Computed values

crystal; symmetry; theory; rms vibrational amplitude of barium along a single axis at T = 0 K [Å]; rms vibrational amplitude of chromium along a single axis at T = 0 K [Å]; rms vibrational amplitude of sulfur along a single axis at T = 0 K [Å]
BaCr2S4; Pmmn; DFT-r2SCAN; 0.040; 0.042; 0.049